First-principles data

## Al₆Ga₃Ag [Cmc2₁]
r2SCAN meta-GGA results
energy above hull: 117 meV/atom
cohesive energy: 3.18 eV/atom
states at Fermi level: 0.34 per eV per atom
unenhanced Sommerfeld coefficient: 8.0 mJ/(mol K²)
density: 4.51 g/cm³

## Zn₃V₄Ta₂N₃ [C2/c]
r2SCAN meta-GGA results
energy above hull: 56 meV/atom
cohesive energy: 5.22 eV/atom
states at Fermi level: 0.46 per eV per atom
unenhanced Sommerfeld coefficient: 13.0 mJ/(mol K²)
density: 9.44 g/cm³
formation energy with spin-orbit coupling: -0.766 eV/atom

## Ru₂CaSi₂ [Fddd]
r2SCAN meta-GGA results
energy above hull: 35 meV/atom
cohesive energy: 5.55 eV/atom
states at Fermi level: 0.19 per eV per atom
unenhanced Sommerfeld coefficient: 2.25 mJ/(mol K²)
density: 5.41 g/cm³

## In₄LaBa [F4̄3m]
r2SCAN meta-GGA results
energy above hull: 90 meV/atom
cohesive energy: 3.17 eV/atom
states at Fermi level: 0.48 per eV per atom
unenhanced Sommerfeld coefficient: 6.84 mJ/(mol K²)
density: 7.03 g/cm³